DFT results

Calculations on Mg on Si's site in α-Si3N4 [P31c] with the study of a defect (r²SCAN, along one configuration coordinate) yield a defect emission linewidth (FWHM) at T = 300 K of 0.67 eV and a HR factor of the defect of 8.7.
With the study of a defect (r²SCAN, along one configuration coordinate), we obtain for Co incorporated on the As sublattice (Co_As) in MgAs2 [#98] a defect emission linewidth (FWHM) at T = 300 K of 0.28 eV and a HR factor of the defect of 13.1.
Calculations on Cu incorporated on the Zr sublattice (Cu_Zr) in Pb8Zr5Ti3O24 [#6] with the study of a defect (r²SCAN, along one configuration coordinate) yield a defect emission linewidth (FWHM) at T = 300 K of 0.70 eV and a HR factor of the defect of 58.4.